{"compound": "CdSc8S4", "space_group": "I4/m, No. 87", "method": "GGA-PBEsol", "logarithmic average phonon frequency ω_log [meV]": 15.9, "London magnetic penetration depth of the defect-free crystal [nm]": 120, "intrinsic coherence length ξ0 [nm]": 732, "twice the first moment of the Eliashberg function α²F(ω) [meV²]": 173}